DFT results

With DFT (PBEsol), we obtain for CuGaSrZn2 (space group Imm2, no. 44) a unit cell volume of 189.3 Å³ and a number of formula units Z of 2. With r2SCAN meta-GGA, we obtain for Ca7LaZn2 (space group Amm2) a unit cell volume (20 atoms) of 700.3 Å³. With EAM (force field), we obtain for Mg3Pd12W (space group P4/mmm, no. 123) a unit cell volume of 256.7 Å³ and a number of formula units Z of 1. Calculations on L12 Pd3Ti with vdW-DF-cx yield a unit cell volume of 58.00 Å³ and a number of formula units Z of 1. With DFT (PBEsol), we obtain for Ag2Cl6NaSc (space group R-3, no. 148) a unit cell volume (hexagonal axes) of 698.0 Å³ and a number of formula units Z of 3. With DFT (PBEsol), we obtain for CoPd8 (space group I4/mmm) a unit cell volume of 255.3 Å³ and a number of formula units Z of 2. Calculations on Li2Zn3P2H2 (space group P3m1) with r2SCAN meta-GGA yield a unit cell volume of 1244 Å³ and a number of formula units Z of 8. Calculations on B12Sc (space group I-42m, no. 121) with r2SCAN meta-GGA yield a unit cell volume of 201.8 Å³, a number of formula units Z of 2 and a volume per atom of 7.760 Å³. With SevenNet-0 (machine-learned potential), we obtain for Al4Co3Cu (space group P4/mmm, no. 123) a unit cell volume of 97.19 Å³, a number of atoms in the cell of 8 and a volume per atom of 12.15 Å³. Calculations on Zr2CSb (space group P63/mmc) with HISS yield a unit cell volume of 141.3 Å³, a number of formula units Z of 2 and a volume per atom of 17.67 Å³. With HSE06 hybrid DFT, we obtain for Au2Ni5Rh4 (space group P-1, no. 2) (remark: doubtful: the cell isn't fully relaxed) a unit cell volume (Z = 1) of 151.0 Å³. Calculations on Sc2Ti2Sn2N (space group I4/mmm) with r2SCAN meta-GGA yield a unit cell volume of 258.9 Å³ and a number of atoms in the cell of 14. Calculations on Bi3Sb4Sn (space group Amm2, no. 38) with r2SCAN+rVV10 yield a unit cell volume (16 atoms) of 511.8 Å³. Calculations on In4AlAs5 (space group Imm2) with DFT (PBEsol) yield a unit cell volume (20 atoms) of 540.0 Å³ and a volume per atom of 27.00 Å³. With DFT (PBE), we obtain for FeRu (space group Pm-3m, no. 221) a unit cell volume of 25.86 Å³, a number of formula units Z of 1 and a volume per atom of 12.93 Å³. Calculations on InGeTe3 (space group P-31m) with DFT-LDA yield a unit cell volume of 295.9 Å³, a number of formula units Z of 2 and a volume per atom of 29.59 Å³.